{"formula": "CsAgFeCl6", "sg": "C2", "xc": "r2SCAN+U+rVV10", "average electron effective mass [m0]": 19.00}
{"formula": "Ni4FeS4", "sg": "I-42m", "xc": "r²SCAN", "B_0 [GPa]": 94}
{"formula": "CaCuAuP", "sg": "P4/nmm", "xc": "r²SCAN", "Fermi-level DOS projected onto Ca 3d orbitals (per eV per Ca atom)": 0.19, "Fermi-level DOS projected onto Cu 3d orbitals (per eV per Cu atom)": 0.26, "Fermi-level DOS projected onto Au 5d orbitals (per eV per Au atom)": 0.053, "Fermi-level DOS projected onto P 3p orbitals (per eV per P atom)": 0.60}
{"formula": "ZnHfO3", "sg": "R-3c", "xc": "r²SCAN", "closest Zn–O contact distance [Å]": 1.91, "closest Hf–O contact distance [Å]": 2.09}
{"formula": "hexagonal perovskite barium nickelate", "case": "(11-20) plane strained biaxially by +2%, remaining dimensions unchanged", "xc": "HSE06", "theoretical lowest direct bandgap [eV]": 3.251, "E_strain [meV atom⁻¹]": 7.465, "average in-plane stress (tensile positive) [GPa]": 4.636}
{"formula": "Ir(001) on a MoO3(100) substrate", "xc": "r2SCAN+rVV10", "remark": "this method failed a lab check: a work of adhesion's change between two substrates", "separation work [J/m²]": 0.99, "effective work of adhesion min(W_sep, 2γ_metal) [J/m²]": 0.99, "Young's contact angle [deg]": 136}
{"formula": "SrRuCuGe2", "sg": "I-4m2", "xc": "r²SCAN", "bandwidth of hyperbolic dispersion [eV]": 0.00, "mean imaginary dielectric constant ε₂ due to interband transitions at wavelengths of 800 to 2500 nm": 22}
{"formula": "AlVSbO6", "sg": "P42nm", "xc": "r2SCAN+U", "phonon cutoff frequency [cm⁻¹]": 821, "average phonon frequency ⟨ω⟩ [cm⁻¹]": 440, "Debye temperature Θ_D based on the mean phonon frequency ⟨ω⟩ [K]": 844, "width of the widest forbidden frequency range between phonon bands [cm⁻¹]": 0, "ZPE [meV atom⁻¹]": 81.8, "specific heat c_v at 298 K [kJ/(kg K)]": 0.522}